Simulation summary

formula & symmetry & functional & result \\
\hline
Mg2Ni6N & Fm-3m & r²SCAN + spin-orbit coupling & orbital moment of Ni for a-axis magnetisation 0.006 μB \\
Co2Ni5Pt & Immm & r²SCAN + spin-orbit coupling & orbital contribution to the Co magnetic moment with spins oriented along the c axis 0.080 μB; orbital moment of Pt for a-axis magnetisation 0.093 μB \\
FeNiPdPt & I-4m2 & r²SCAN + spin-orbit coupling & orbital contribution to the Ni magnetic moment with spins oriented along the c axis 0.054 μB \\
Hf6FeGe2 & P-62m & r²SCAN + spin-orbit coupling & orbital moment of Fe for a-axis magnetisation 0.032 μB \\
Cu2MnGaSe4 & I-4 & r²SCAN + spin-orbit coupling & orbital contribution to the Se magnetic moment with spins oriented along the c axis 0.004 μB \\
CrMn2Co & Fm-3m & r²SCAN + spin-orbit coupling & orbital moment of Cr for a-axis magnetisation -0.011 μB; orbital moment of Mn for a-axis magnetisation 0.006 μB; orbital moment of Co for a-axis magnetisation 0.045 μB \\
Nb2CrPt9 & P4/mmm & r²SCAN + spin-orbit coupling & orbital contribution to the Cr magnetic moment with spins oriented along the c axis 0.054 μB \\
Co2Pt3Zn & P4/mmm & r²SCAN + spin-orbit coupling & orbital contribution to the Co magnetic moment with spins oriented along the c axis 0.096 μB \\
Ti3FeNi2 & Cmmm & r²SCAN + spin-orbit coupling & orbital magnetic moment of nickel with spins along the b axis 0.004 μB; orbital moment of Ni for a-axis magnetisation 0.004 μB \\
MnCo4In & F-43m & r²SCAN + spin-orbit coupling & orbital moment of Mn for a-axis magnetisation 0.014 μB; orbital moment of Co for a-axis magnetisation 0.081 μB \\
CuMnTeSe & R3m & r²SCAN + spin-orbit coupling & orbital magnetic moment of copper with spins along the b axis 0.006 μB \\
NbFeRhPt & Pmmm & r²SCAN + spin-orbit coupling & orbital magnetic moment of niobium with spins along the b axis -0.014 μB; orbital magnetic moment of iron with spins along the b axis 0.054 μB \\
ScFe2C2 & Fddd & r²SCAN + spin-orbit coupling & orbital moment of Fe for a-axis magnetisation 0.002 μB \\
Ni4Zn & I4/m & r²SCAN + spin-orbit coupling & orbital contribution to the Ni magnetic moment with spins oriented along the c axis 0.036 μB; orbital moment of Ni for a-axis magnetisation 0.038 μB \\
Mn2Co2NiIrAl2 & P-4m2 & r²SCAN + spin-orbit coupling & orbital contribution to the Ni magnetic moment with spins oriented along the c axis 0.019 μB; orbital moment of Ni for a-axis magnetisation 0.021 μB \\
Ni3Ir & Pm-3m & r²SCAN + spin-orbit coupling & orbital moment of Ni for a-axis magnetisation 0.051 μB; orbital moment of Ir for a-axis magnetisation 0.134 μB \\
ScHfFeCo & P4mm & r²SCAN + spin-orbit coupling & orbital moment of Co for a-axis magnetisation 0.041 μB \\
InCrSe2 & R3m & r²SCAN + spin-orbit coupling & orbital moment of In for a-axis magnetisation 0.001 μB \\
Ti5CoAs2 & I4/mcm & r²SCAN + spin-orbit coupling & orbital moment of Co for a-axis magnetisation 0.026 μB \\
V2CrCo & P4/mmm & r²SCAN + spin-orbit coupling & orbital contribution to the V magnetic moment with spins oriented along the c axis -0.005 μB; orbital contribution to the Co magnetic moment with spins oriented along the c axis 0.028 μB; orbital moment of V for a-axis magnetisation -0.004 μB; orbital moment of Cr for a-axis magnetisation -0.005 μB; orbital moment of Co for a-axis magnetisation 0.031 μB \\
Cs3MnF7 & P4/mbm & r²SCAN + spin-orbit coupling & orbital contribution to the Mn magnetic moment with spins oriented along the c axis -0.017 μB \\